| Compound | Space group | Method | Result |
|---|---|---|---|
| Rh2Ni | Immm | PET-OMAD-S (machine-learned potential) | unit-cell volume (6 atoms) 75.15 Å³ |
| NiP | Cmcm, #63 | r2SCAN meta-GGA | unit-cell volume 96.88 Å³; number of formula units Z 4; volume per atom 12.11 Å³ |
| Zr3SiO8 | P-43m | r2SCAN meta-GGA | unit-cell volume 127.3 Å³; number of formula units Z 1 |
| CdIn2MgPt2 | P-4m2, #115 | r2SCAN meta-GGA | unit-cell volume (6 atoms) 128.4 Å³; volume per atom 21.41 Å³ |
| Hg5STe5Zn | P3m1, #156 | HSE06 hybrid DFT | unit-cell volume 392.3 Å³; number of atoms in the cell 12 |
| AlLiPt2 | Fm-3m, #225 | r2SCAN meta-GGA | unit-cell volume (16 atoms) 212.3 Å³; volume per atom 13.27 Å³ |
| PaBrCl4 | Pnnm | r2SCAN+rVV10 | unit-cell volume 430.6 Å³; number of formula units Z 2 |
| Be2UN2 | P-3m1 | r2SCAN meta-GGA | unit-cell volume 46.75 Å³; number of formula units Z 1; volume per atom 9.350 Å³ |
| La2Se3 | R-3m, #166 | PBE+D3(BJ) | unit-cell volume (hexagonal axes, Z = 3) 478.5 Å³ |
| O4TaY | Cmc21, #36 | r2SCAN meta-GGA | unit-cell volume (24 atoms) 314.6 Å³ |
| C6CdCs2FeN6 | Fm-3m, #225 | HSE06 hybrid DFT | unit-cell volume (Z = 4) 1253 Å³ |
| AlInSb2 | R3m, #160 | PET-OMat-S (machine-learned potential) | unit-cell volume (hexagonal axes) 399.0 Å³; number of formula units Z 3 |
| Cu9Sc5Se12 | Cm | r2SCAN+rVV10 | unit-cell volume (52 atoms) 1004 Å³; volume per atom 19.31 Å³ |
| O5SnV2 | P21/c, #14 | r2SCAN+U+rVV10 | unit-cell volume 344.0 Å³; number of atoms in the cell 32 |
| In3GaS2Se4 | Cm | DFT (PBEsol) | unit-cell volume 631.6 Å³; number of formula units Z 2 |
| O6Ru2Sr | Pmn21, #31 | r2SCAN meta-GGA | unit-cell volume 223.2 Å³; number of atoms in the cell 18 |
| Mo2AlNi | Cmmm | DFT-LDA | unit-cell volume 108.5 Å³; number of atoms in the cell 8 |
| MnNaO2 | I41/amd, #141 | r2SCAN+U | unit-cell volume (32 atoms) 340.2 Å³ |
| PtW | Pmma, #51 | OFR2 | unit-cell volume (Z = 2) 60.36 Å³ |
| KSb | P21/c, #14 | HSE06 hybrid DFT | unit-cell volume (16 atoms) 621.3 Å³; volume per atom 38.83 Å³ |
| Al2As5Ga3 | Imm2, #44 | SG4 | unit-cell volume 452.9 Å³; number of atoms in the cell 20 |
| Ga3Ge4Pt4Zn | P-43m, #215 | DFT (PBEsol) | unit-cell volume (12 atoms) 210.0 Å³; volume per atom 17.50 Å³ |
| Pt2S3Se | P3m1, #156 | vdW-DF-C09 | unit-cell volume 115.3 Å³; number of formula units Z 1 |
| CdPbSnTe3 | Imm2, #44 | DFT (PBEsol) | unit-cell volume (12 atoms) 365.5 Å³ |
| Bi5InMg2 | I4/mmm, #139 | HSE06 hybrid DFT | unit-cell volume 456.6 Å³; number of formula units Z 2 |
| Pb2GeSi | I212121 | r2SCAN meta-GGA | unit-cell volume (16 atoms) 486.7 Å³ |
| AlCuMnZn | P4mm, #99 | PET-OMat-S (machine-learned potential) | unit-cell volume (12 atoms) 158.3 Å³ |
| CuAg3Cd2Ge2Se4Te4 | P1 | HSE06 hybrid DFT | unit-cell volume (Z = 1) 455.9 Å³ |
| Ga3AlSb4 | P3m1 | revPBE | unit-cell volume 245.5 Å³; number of formula units Z 1; volume per atom 30.69 Å³ |
| Cr3S6Sc | R3, #146 | r2SCAN meta-GGA | unit-cell volume (hexagonal axes) 542.7 Å³; number of atoms in the cell 30 |
| CNNbTi | C2/m, #12 | DFT (PBEsol) | unit-cell volume 326.9 Å³; number of atoms in the cell 32 |
| K2O12W3Zr | R-3m, #166 | r2SCAN meta-GGA | unit-cell volume (hexagonal axes, Z = 3) 848.9 Å³; volume per atom 15.72 Å³ |